Calculated properties

r2SCAN shifted to the HSE06 gap run on IrPSe (P213) finished: coefficient of direct absorption for 589 nm light = 0.00 per μm, photovoltaic efficiency limit of a 0.5 μm film from direct optical transitions = 6.5 %
r2SCAN shifted to the HSE06 gap + SOC run on LiCs2AsI6 (No. 225) finished: coefficient of direct absorption for 589 nm light = 0.00 per μm, photovoltaic efficiency limit of a 0.5 μm film from direct optical transitions = 15.0 %
r2SCAN+rVV10 shifted to the HSE06 gap run on AgBi5S8 (F-43m) finished: coefficient of direct absorption for 589 nm light = 0.00 per μm, photovoltaic efficiency limit of a 0.5 μm film from direct optical transitions = 16.7 %
r2SCAN shifted to the HSE06 gap run on half-Heusler AgMgSb finished: coefficient of direct absorption for 589 nm light = 37 per μm, photovoltaic efficiency limit of a 0.5 μm film from direct optical transitions = 25.5 %
r2SCAN shifted to the HSE06 gap run on pseudocubic Si3P4 (P-43m) finished: coefficient of direct absorption for 589 nm light = 5.1 per μm, photovoltaic efficiency limit of a 0.5 μm film from direct optical transitions = 25.1 %
r2SCAN shifted to the HSE06 gap run on Bi3Ba4NaO12 (No. 229) finished: coefficient of direct absorption for 589 nm light = 0.00 per μm, photovoltaic efficiency limit of a 0.5 μm film from direct optical transitions = 8.9 %
r2SCAN+rVV10 shifted to the HSE06 gap run on Ba3P2 (No. 206) finished: coefficient of direct absorption for 589 nm light = 0.22 per μm, photovoltaic efficiency limit of a 0.5 μm film from direct optical transitions = 13.9 %
r2SCAN shifted to the HSE06 gap run on half-Heusler CoNbGe finished: coefficient of direct absorption for 589 nm light = 6.5 per μm, photovoltaic efficiency limit of a 0.5 μm film from direct optical transitions = 17.7 %
r2SCAN shifted to the HSE06 gap run on Ba2ZnIrO6 (Fm-3m) finished: coefficient of direct absorption for 589 nm light = 0.88 per μm, photovoltaic efficiency limit of a 0.5 μm film from direct optical transitions = 17.8 %
r2SCAN shifted to the HSE06 gap + SOC run on AgSr2Sb (No. 225) finished: coefficient of direct absorption for 589 nm light = 27 per μm, photovoltaic efficiency limit of a 0.5 μm film from direct optical transitions = 3.8 %
r2SCAN shifted to the HSE06 gap run on Ca2Ru2O7 (Fd-3m) finished: coefficient of direct absorption for 589 nm light = 44 per μm, photovoltaic efficiency limit of a 0.5 μm film from direct optical transitions = 26.0 %
r2SCAN+rVV10 shifted to the HSE06 gap run on TiAu3LiTe4 (No. 215) finished: coefficient of direct absorption for 589 nm light = 27 per μm, photovoltaic efficiency limit of a 0.5 μm film from direct optical transitions = 21.8 %